Formula	Symmetry	Theory	Stabilization energy of the best altermagnetic state over the best non-altermagnetic state [meV per magnetic atom]
TcTiO4	P2_12_12	r2SCAN+U	-5.0